First-principles data

Q: What does GGA-PBEsol give for TiNbGeC [P-3m1]?
A: The frequency of the lowest Γ-point optical mode (negative values denote imaginary frequencies) is 100.4 1/cm, the phonon-induced electrical resistivity parallel to the basal plane at room temperature is 14.10 μΩ-cm, the c-axis ρ<sub>e</sub>-ph at room temperature is 38.64 μΩ-cm, the electron-phonon coupling parameter is 0.333 and the average distance an electron travels between collisions at room temperature is 7.721 nm.